Simulation summary

[r²SCAN+rVV10 with HSE06 band edges] R-3m BaTiF6(01-12)/R-3c GaF3(10-14) heterointerface: valence band offset Ev(BaTiF6) − Ev(GaF3) = 1.26 eV, conduction band offset Ec(BaTiF6) − Ec(GaF3) = 0.13 eV
[r²SCAN+rVV10 with HSE06 band edges] Fm-3m KF(100)/Pnma LaGaO3(100) heterointerface: valence band offset Ev(KF) − Ev(LaGaO3) = -2.23 eV, conduction band offset Ec(KF) − Ec(LaGaO3) = 0.669 eV
[r²SCAN+rVV10 with HSE06 band edges] Fd-3m Si(111) on P-3m1 CaI2(0001): valence band offset Ev(Si) − Ev(CaI2) = 1.78 eV, conduction band offset Ec(Si) − Ec(CaI2) = -1.38 eV
[r²SCAN+rVV10 with HSE06 band edges] R-3m B6O(0001)/Fm-3m Li2O(111) heterointerface: valence band offset Ev(B6O) − Ev(Li2O) = -1.12 eV, conduction band offset Ec(B6O) − Ec(Li2O) = -4.98 eV
[r²SCAN+rVV10 with HSE06 band edges] R-3 CaSnF6(01-12) on Pnnm RuAs2(010): valence band offset Ev(CaSnF6) − Ev(RuAs2) = -5.43 eV, conduction band offset Ec(CaSnF6) − Ec(RuAs2) = 1.54 eV
[r²SCAN+rVV10 with HSE06 band edges] Pbcn Rh2O3(010)/Cmc2_1 Gd3GaO6(110) heterointerface (remark: 4f levels left out): valence band offset Ev(Rh2O3) − Ev(Gd3GaO6) = 0.26 eV, conduction band offset Ec(Rh2O3) − Ec(Gd3GaO6) = -2.50 eV
[r²SCAN+rVV10 with HSE06 band edges] R-3m Bi2Te3(0001)/R-3 ZnGeO3(0001) heterointerface: valence band offset Ev(Bi2Te3) − Ev(ZnGeO3) = 1.86 eV, conduction band offset Ec(Bi2Te3) − Ec(ZnGeO3) = -2.34 eV
[r²SCAN+rVV10 with HSE06 band edges] P2_1/c Ba3As14(010)/Pna2_1 MgGeN2(100) heterointerface: valence band offset Ev(Ba3As14) − Ev(MgGeN2) = 1.46 eV, conduction band offset Ec(Ba3As14) − Ec(MgGeN2) = -0.952 eV